Calculated properties

Calculations on Pd₄Cu₃In₂ (C2/m) with DFT-r2SCAN yield a Bader partial charge averaged over Pd sites of -0.44 e, a Bader partial charge averaged over Cu sites of 0.11 e and a Bader partial charge averaged over In sites of 0.71 e.
With DFT-r2SCAN, we obtain for Sc₂VFe₃ (P6₃/mmc) a Bader partial charge averaged over Sc sites of 1.41 e, a Bader partial charge averaged over V sites of 0.18 e and a Bader partial charge averaged over Fe sites of -1.00 e.
With r²SCAN+rVV10, we obtain for RhIn₆Sb₂ (P-62m) a Bader partial charge averaged over Rh sites of -1.00 e, a Bader partial charge averaged over In sites of 0.36 e and a Bader partial charge averaged over Sb sites of -0.59 e.
Calculations on C14H14IN3O2 (P-1) with r²SCAN+rVV10 yield a Bader partial charge averaged over C sites of 0.19 e, a Bader partial charge averaged over O sites of -1.14 e, a Bader partial charge averaged over N sites of -0.52 e and a Bader partial charge averaged over I sites of 0.32 e.
With DFT-r2SCAN, we obtain for Ca₂MnZn₃Ge₄ (P-4m2) a Bader partial charge averaged over Ca sites of 1.42 e, a Bader partial charge averaged over Mn sites of 0.55 e, a Bader partial charge averaged over Zn sites of 0.01 e and a Bader partial charge averaged over Ge sites of -0.86 e.
Calculations on LiO₂ (Pbca) with DFT-r2SCAN yield a Bader partial charge averaged over Li sites of 0.91 e and a Bader partial charge averaged over O sites of -0.45 e.
With DFT-r2SCAN, we obtain for Al₂CTe (I-42d) a Bader partial charge averaged over Al sites of 2.21 e, a Bader partial charge averaged over C sites of -2.93 e and a Bader partial charge averaged over Te sites of -1.49 e.
With DFT-r2SCAN, we obtain for VFeCoRu (Pmmm) a Bader partial charge averaged over V sites of 1.06 e, a Bader partial charge averaged over Fe sites of 0.34 e, a Bader partial charge averaged over Co sites of -0.37 e and a Bader partial charge averaged over Ru sites of -1.03 e.